Calculated properties

Crystal	Symmetry	Functional	Remark	Result
Ag2IrWO6	P21/m	DFT (r2SCAN)	-	unit cell volume 310.0 Å³; number of formula units Z 2
Ge4TeSe3	P3m1	r²SCAN+D4	-	unit cell volume 201.2 Å³; number of formula units Z 1
Mn2FeB2	P4/mbm	DFT (r2SCAN)	-	volume of the conventional unit cell (Z = 2) 89.40 Å³; volume per atom 8.940 Å³
TiSeF8	P21/c	DFT (r2SCAN)	-	volume of the conventional unit cell (40 atoms) 604.8 Å³; volume per atom 15.12 Å³
Cu2Sn3SiN4	P21	r²SCAN+rVV10	-	unit cell volume 1463 Å³; number of formula units Z 8
V2MoO8	Cmm2	DFT (PBEsol)	-	volume of the conventional unit cell (Z = 2) 282.4 Å³
white tin (tin)	-	DFT (LDA)	-	unit cell volume 104.2 Å³; number of atoms in the cell 4; volume per atom 26.05 Å³
Ba2SnOS3	Immm	SevenNet-0+D3(BJ) (machine-learned potential)	-	unit cell volume 339.5 Å³; number of formula units Z 2
SnPb3C2Ge2	Pmm2	DFT (r2SCAN)	-	unit cell volume 193.7 Å³; number of formula units Z 1
ScCu2GaO4	P-3m1	DFT (LDA)	-	unit cell volume 91.90 Å³; number of formula units Z 1
Cs2CaSnBr6	P4/mmm	rev-vdW-DF2	-	unit cell volume 387.7 Å³; number of atoms in the cell 10
MnTeO3	Pnma	r²SCAN+U	-	unit-cell volume (Z = 4) 262.8 Å³
Nb3WNi4Si4	Pm	PET-MAD-S 1.6 (machine-learned potential)	-	unit cell volume (Z = 1) 157.5 Å³
TiNb6Ga	Amm2	MACE-MPA-0 (machine-learned potential)	-	cell volume V 282.3 Å³; number of formula units Z 2
MnNpF7	Imma	r²SCAN+U	-	conventional cell volume (Z = 4) 680.4 Å³
CuPN2	I-42d	PET-OMat-S+D3(BJ) (machine-learned potential)	-	volume of the unit cell (16 atoms) 151.9 Å³
ZnNiTe3O8	C2	r²SCAN+U	-	cell volume 751.9 Å³; number of atoms in the cell 52
HfWCo	Imma	DFT (r2SCAN)	-	volume of the conventional unit cell (Z = 4) 191.6 Å³
Ba3Ag5	Cmcm	DFT (r2SCAN)	-	volume of the conventional unit cell 1008 Å³; number of atoms in the cell 32
RbEuSe2	R-3m	SevenNet-0 (machine-learned potential)	-	unit cell volume (hexagonal axes) 399.6 Å³; number of atoms in the cell 12
SnGeSi5C5	Cm	DFT (r2SCAN)	-	cell volume 403.3 Å³; number of formula units Z 2
TiP4	C2/m	DFT (r2SCAN)	-	unit cell volume 170.2 Å³; number of atoms in the cell 10; volume per atom 17.02 Å³
ZrOs2B	Pm-3m	DFT (r2SCAN)	-	conventional cell volume (Z = 4) 222.9 Å³
iron dinitride	Pnnm	MACE-MPA-0 (machine-learned potential)	doubtful: it relaxed to a cell whose proportions differ from the given one's by over 8%	unit-cell volume 47.17 Å³; number of atoms in the cell 6
LiIrPbH6	F-43m	DFT (r2SCAN)	-	unit-cell volume (36 atoms) 389.9 Å³
Al2CS	R3m	DFT (PBE)	-	cell volume V (hexagonal axes) 189.0 Å³; number of atoms in the cell 12
Hf3Co2Pd2Si5	Pmm2	MACE-MPA-0 (machine-learned potential)	-	cell volume (12 atoms) 199.2 Å³; volume per atom 16.60 Å³
BaO4Br2	Ccce	MACE-MPA-0+D3(BJ) (machine-learned potential)	-	unit-cell volume 576.2 Å³; number of atoms in the cell 28
Mg6WTeO12	R-3	DFT (r2SCAN)	-	cell volume V (hexagonal axes, Z = 3) 653.7 Å³; volume per atom 10.89 Å³
CdS	C2/m	r²SCAN+rVV10	-	cell volume V (56 atoms) 1561 Å³
zinc-blende SiGe	-	MACE-MPA-0 (machine-learned potential)	-	unit-cell volume (8 atoms) 173.6 Å³
SnP4O12	Pbcn	DFT (r2SCAN)	-	volume of the conventional unit cell 956.1 Å³; number of atoms in the cell 68